Ca2MgNiGa6 [P-3m1] / r²SCAN / energy above hull: 91 meV/atom / cohesive energy: 3.16 eV/atom / states at Fermi level: 0.37 per eV per atom / unenhanced Sommerfeld coefficient: 8.6 mJ/(mol K²) / density: 4.91 g/cm³
Sc3NiAl3Ge2 [P-62m] / r²SCAN / energy above hull: 0.0 meV/atom / cohesive energy: 4.71 eV/atom / states at Fermi level: 0.44 per eV per atom / unenhanced Sommerfeld coefficient: 9.27 mJ/(mol K²) / density: 4.60 g/cm³
NiAs-type CrSe [P63/mmc] / r²SCAN / vibrational entropy (50 K): 7.4 J/(mol K) / vibrational entropy (100 K): 25.6 J/(mol K) / vibrational entropy (200 K): 54.0 J/(mol K) / vibrational entropy (298 K): 72.8 J/(mol K) / vibrational entropy (600 K): 106.8 J/(mol K) / vibrational entropy (1000 K): 132.2 J/(mol K)
defect chalcopyrite manganese thiogallate (MnGa2S4) / r2SCAN, quasi-harmonic to first order, at constant pressure, with the electrons' part, if any / heat capacity at constant pressure at 300 K by r2SCAN: 156.8 J/(mol K)